First-principles data

## Ba<sub>2</sub>MgCoO<sub>6</sub> (space group Fm-3m, cubic)
r2SCAN results
unit cell volume: 498.4 Å³
number of atoms in the cell: 40

## AgCu2Pt (space group I-4m2)
PET-OMat-S (machine-learned potential) results
unit cell volume: 114.5 Å³
number of atoms in the cell: 8

## ScNi4Cu8 (space group I4/mmm)
r2SCAN results
unit cell volume (Z = 2): 314.6 Å³

## InLiO (space group P4/mmm, tetragonal)
PBE results
unit cell volume: 41.44 Å³
number of atoms in the cell: 3

## anti-ThCr2Si2-type La<sub>2</sub>BiO<sub>2</sub>
r2SCAN results
unit cell volume (Z = 2): 236.1 Å³

## Tl<sub>2</sub>Hg<sub>3</sub>S<sub>4</sub> (space group Ibam, orthorhombic)
r2SCAN+rVV10 results
unit cell volume: 927.4 Å³
number of atoms in the cell: 36

## Ruddlesden-Popper Sr<sub>2</sub>HfO<sub>4</sub>
PBEsol results
unit cell volume (14 atoms): 209.8 Å³

## NaBeSb (space group P4/nmm)
PBEsol results
unit cell volume (Z = 2): 126.1 Å³
volume per atom: 21.01 Å³

## In5PN2Sb2 (space group C2/m)
HISS results
remark: doubtful: it relaxed to a cell whose proportions differ from the given one's by over 8%
unit cell volume (20 atoms): 398.8 Å³

## Ba<sub>2</sub>GaSbO<sub>6</sub> (space group P4/mmm, tetragonal)
r2SCAN results
unit cell volume: 132.8 Å³
number of formula units Z: 1

## InTe (space group C2/m)
r2SCAN+D3(BJ) results
unit cell volume: 288.9 Å³
number of formula units Z: 4
volume per atom: 36.11 Å³

## Sr<sub>2</sub>Rh<sub>3</sub>Ir<sub>2</sub>B<sub>4</sub> (space group Fmmm, orthorhombic)
PBEsol results
unit cell volume (44 atoms): 621.3 Å³

## yttrium oxide bromide (YOBr) (space group P4/nmm, tetragonal)
r2SCAN+D4 results
unit cell volume: 122.9 Å³
number of atoms in the cell: 6

## PdAu (space group R-3m)
PBE results
unit cell volume (hexagonal axes, 6 atoms): 99.65 Å³

## Ge<sub>2</sub>STe (space group Cm, monoclinic)
PBEsol results
unit cell volume (8 atoms): 182.3 Å³
volume per atom: 22.79 Å³

## Y<sub>6</sub>Ag<sub>2</sub>In (space group Immm, orthorhombic)
r2SCAN results
unit cell volume (36 atoms): 1020 Å³